DFT results

Within MACE-MPA-0 (machine-learned potential), TiCu9 (space group C2/m, #12) is found to have a shear modulus (Hill average) of 45.14 GPa, a Young's modulus (Hill average) of 121.8 GPa, a highest zone-centre vibration of the computed cell of 248.7 cm⁻¹, a Poisson's ratio (Hill average) of 0.349, a longitudinal speed of sound in a polycrystal of 4.852 km/s and a transverse speed of sound in a polycrystal of 2.338 km/s.
TiTaNb2 (space group F-43m, #216) was studied in PET-OMAD-S (machine-learned potential), where its shear modulus (Hill average) equals 21.11 GPa, its Young's modulus (Hill average) equals 60.32 GPa, its elastic constant C11 equals 171.9 GPa, its elastic constant C12 equals 126.1 GPa, its elastic constant C44 equals 19.99 GPa and its Poisson's ratio (Hill average) equals 0.429.
Within PET-OMAD-S (machine-learned potential), LaMo2Ga2C (space group P4/mmm, #123) is found to have a shear modulus (Hill average) of 72.31 GPa, a Young's modulus (Hill average) of 186.1 GPa, an elastic constant C11 of 309.5 GPa, an elastic constant C12 of 96.71 GPa, an elastic constant C13 of 77.73 GPa and an elastic constant C33 of 210.7 GPa.
InAlAsSb (space group P3m1, #156) was studied in SevenNet-l3i5 (machine-learned potential), where its shear modulus (Hill average) equals 19.64 GPa, its Young's modulus (Hill average) equals 51.95 GPa, its elastic constant C11 equals 76.29 GPa, its elastic constant C12 equals 35.30 GPa, its elastic constant C13 equals 33.10 GPa and its elastic constant C33 equals 84.48 GPa.
Rb3K2LiSb2 (space group R-3m, #166) was studied in r2SCAN meta-GGA, where its shear modulus (Hill average) equals 6.03 GPa, its Young's modulus (Hill average) equals 15.70 GPa, its elastic constant C11 equals 28.46 GPa, its elastic constant C12 equals 9.71 GPa and its elastic constant C13 equals 2.32 GPa.
BaSr2MgTe4 (space group P2/m, #10) was studied in MACE-MPA-0 (machine-learned potential), where its shear modulus (Hill average) equals 18.01 GPa, its Young's modulus (Hill average) equals 46.07 GPa, its Poisson's ratio (Hill average) equals 0.279, its longitudinal speed of sound in a polycrystal equals 3.505 km/s, its transverse speed of sound in a polycrystal equals 1.940 km/s and its elastic Debye temperature equals 193.6 K.
Cd2Gd2NiPtGe4 (space group C222, #21) was studied in SevenNet-l3i5 (machine-learned potential), where its shear modulus (Hill average) equals 21.60 GPa, its Young's modulus (Hill average) equals 60.23 GPa, its highest zone-centre vibration of the computed cell equals 247.7 cm⁻¹, its energy of mixing from CdGdPtGe2 and CdGdNiGe2 in the I-4m2 structure equals -9.116 meV/atom, its Poisson's ratio (Hill average) equals 0.394 and its longitudinal speed of sound in a polycrystal equals 3.672 km/s.
Within PET-OMat-S (machine-learned potential), ordered Zr2Si0.5Ge0.5 (space group P4/nbm, #125) (superlattice, 1/1 stacking) is found to have a shear modulus (Hill average) of 86.71 GPa, a Young's modulus (Hill average) of 210.2 GPa, a Poisson's ratio (Hill average) of 0.212, a longitudinal speed of sound in a polycrystal of 6.042 km/s, a transverse speed of sound in a polycrystal of 3.652 km/s and an elastic Debye temperature of 444.1 K.